Calculated properties

Calculations on Hf2MoB2 (P4/mbm) with r²SCAN yield an absolute value of eQV_zz/h at the molybdenum nucleus of 4.66 MHz, a highest NQR transition frequency for Mo of 1.40 MHz, a main component Vzz of the EFG tensor at B of 0.41 ×10²¹ V/m², an EFG asymmetry parameter η at the B site of 0.33, an absolute value of eQV_zz/h at the boron nucleus of 0.402 MHz and a highest NQR transition frequency for B of 0.205 MHz.

Calculations on lanthanum diiodide (LaI2) (I4/mmm) with r2SCAN+rVV10 yield an absolute value of eQV_zz/h at the iodine nucleus of 57.8 MHz and a highest NQR transition frequency for I of 17.3 MHz.

With r²SCAN, we obtain for BaMg4In2 (P42/mnm) an absolute value of eQV_zz/h at the magnesium nucleus of 3.39 MHz, a highest NQR transition frequency for Mg of 0.988 MHz, a main component Vzz of the EFG tensor at In of 5.69 ×10²¹ V/m², an EFG asymmetry parameter η at the In site of 0.39, an absolute value of eQV_zz/h at the indium nucleus of 106 MHz and a highest NQR transition frequency for In of 17.5 MHz.

Calculations on Y6Sc2Al (P42/mnm) with r²SCAN yield an absolute value of eQV_zz/h at the aluminum nucleus of 0.961 MHz and a highest NQR transition frequency for Al of 0.271 MHz.